rhombohedral potassium metaniobate, (11-20)-plane biaxial strain: -1%; GW (G0W0 from HSE06); computed minimum direct band gap 4.936 eV
In2LaNaI6 (space group R3); LAK; computed minimum direct band gap 3.002 eV
ordered Cd0.4Zn0.6Se (space group R3m); DFT-LDA; computed minimum direct band gap 0.483 eV
Pb6STe5 (space group C2/m); HSE06 hybrid DFT; computed minimum direct band gap 1.021 eV